Simulation summary

Within PBEsol+D3, SnZnS2 [P3m1] is found to have a volume of the conventional unit cell of 178.3 Å³ and a number of atoms in the cell of 8.
InNb3N4 [Pm-3m] was studied in DFT-r2SCAN, where its volume of the conventional unit cell (8 atoms) equals 90.64 Å³.
Within PBE+D4, clinocervantite (SbO2) is found to have a volume of the conventional unit cell of 317.9 Å³ and a number of atoms in the cell of 24.
Li4SrN2 [I41/amd] was studied in DFT-r2SCAN, where its volume of the conventional unit cell equals 387.2 Å³, its number of formula units Z equals 4 and its volume per atom equals 13.83 Å³.
Within SevenNet-0 (machine-learned potential), HfIr2Pt [Cmmm] is found to have a volume of the conventional unit cell of 126.8 Å³, a number of formula units Z of 2 and a volume per atom of 15.85 Å³.
Within HSE12, TiWZn4 [F-43m] is found to have a volume of the conventional unit cell (Z = 4) of 339.8 Å³ and a volume per atom of 14.16 Å³.
Hf2ZrAl [P4/mmm] was studied in DFT-r2SCAN, where its volume of the conventional unit cell (Z = 1) equals 81.75 Å³.
TiCuAl [Imma] was studied in MACE-MPA-0 (machine-learned potential), where its volume of the conventional unit cell (Z = 4) equals 176.8 Å³.
Within vdW-DF2, InHO [P-1] is found to have a volume of the conventional unit cell of 102.0 Å³, a number of atoms in the cell of 6 and a volume per atom of 17.00 Å³.
Within DFT-r2SCAN, Ba4Ir2O9 [P321] is found to have a volume of the conventional unit cell (45 atoms) of 750.6 Å³ and a volume per atom of 16.68 Å³.
Within DFT (LDA), SrAl2SnO6 [I-42m] is found to have a volume of the conventional unit cell of 199.8 Å³ and a number of formula units Z of 2.
Within DFT-r2SCAN, ordered In0.4Ga0.6As0.4Sb0.6 [R3m] is found to have a volume of the conventional unit cell (hexagonal axes, 30 atoms) of 864.3 Å³.
Within r²SCAN+rVV10, ordered Zn0.2Hg0.8Se0.4Te0.6 [I-4m2] is found to have a volume of the conventional unit cell (20 atoms) of 621.3 Å³.
BeZn3Cd2S4Se2 [P1] was studied in PET-OMAD-S (machine-learned potential), where its volume of the conventional unit cell equals 249.6 Å³ and its number of formula units Z equals 1.
Ag4ClI3 [P3m1] was studied in PET-MAD-S 1.6+D3(BJ) (machine-learned potential), where its volume of the conventional unit cell equals 240.8 Å³ and its number of formula units Z equals 1.
cubic NbC was studied in DFT-PBE, where its volume of the conventional unit cell equals 90.06 Å³, its number of formula units Z equals 4 and its volume per atom equals 11.26 Å³.
half-Heusler LaPdBi was studied in B3LYP, where its volume of the conventional unit cell (Z = 4) equals 347.4 Å³.
Within DFT-PBEsol, Ti3Cr2C2N3 [I4mm] is found to have a volume of the conventional unit cell (Z = 2) of 181.6 Å³ and a volume per atom of 9.079 Å³.
CsRb2Au3As2 [R-3m] was studied in DFT-HSE06, where its volume of the conventional unit cell (hexagonal axes, Z = 3) equals 766.1 Å³.
Within SG4, ordered Ba0.5Sr0.5 [Cmmm] is found to have a volume of the conventional unit cell (4 atoms) of 223.8 Å³ and a volume per atom of 55.96 Å³.
LaAgSb2 [P4/nmm] was studied in BLYP, where its volume of the conventional unit cell (8 atoms) equals 232.2 Å³.
Within DFT-HSE06, MgHg2ZnTe4 [P3m1] is found to have a volume of the conventional unit cell of 267.1 Å³ and a number of atoms in the cell of 8.
Cs2Au [R3m] was studied in r²SCAN+rVV10, where its volume of the conventional unit cell (hexagonal axes) equals 572.4 Å³, its number of atoms in the cell equals 9 and its volume per atom equals 63.60 Å³.
cubic ZnS was studied in DFT (LDA), where its volume of the conventional unit cell (Z = 4) equals 147.6 Å³.
Within DFT-PBEsol, NaNb2O5 [Cmmm] is found to have a volume of the conventional unit cell of 193.8 Å³ and a number of atoms in the cell of 16.
rutile ZnF2 was studied in B3LYP, where its volume of the conventional unit cell (Z = 2) equals 72.00 Å³.
FeAsO4 [I41md] was studied in PET-OMat-S (machine-learned potential), where its volume of the conventional unit cell equals 237.3 Å³ and its number of formula units Z equals 4.
Within DFT-PBEsol, TiPtSi [F-43m] is found to have a volume of the conventional unit cell of 199.2 Å³ and a number of formula units Z of 4.
Within r²SCAN+rVV10, K4As3 [Cmcm] is found to have a volume of the conventional unit cell of 900.5 Å³ and a number of formula units Z of 4.
CaZnBiSb [I4/mmm] was studied in DFT-PBEsol, where its volume of the conventional unit cell equals 408.5 Å³, its number of atoms in the cell equals 16 and its volume per atom equals 25.53 Å³.
TaSe2 [Pa-3] was studied in r²SCAN+rVV10, where its volume of the conventional unit cell equals 255.6 Å³ and its number of formula units Z equals 4.
Within DFT-r2SCAN, BiGeTe2 [R-3m] is found to have a volume of the conventional unit cell (hexagonal axes, 12 atoms) of 356.7 Å³ and a volume per atom of 29.73 Å³.